Simulation summary

Sc11Sb3O24 (No. 1) by r²SCAN → C24 -2.8 GPa, C25 -6.0 GPa, C26 10.2 GPa, C34 -4.6 GPa, C35 17.8 GPa, C36 -11.9 GPa